First-principles data

La3YAl4 (P4/mmm) by r²SCAN → Al 3p electron count per atom (filled states) 2.0, occupied Al 3p band center relative to the Fermi level -1.69 eV
Ni3SiS4 (C2, no. 5) by r²SCAN → ΔH_f -0.50 eV per atom
SrTiTeO6 (P312, no. 149) by r²SCAN → ε_s 12.6
GeN2I2 (C2/m, no. 12) by HSE → calculated E_g^dir 3.22 eV, calculated E_g^SOC 2.67 eV, calculated minimum direct band gap with spin-orbit coupling 3.07 eV